First-principles data

r2SCAN meta-GGA gives Ti3B4 [Immm, #71] a Re ε_r at 633 nm wavelength of 7.4 and an imaginary dielectric function ε_2(633 nm) of 19.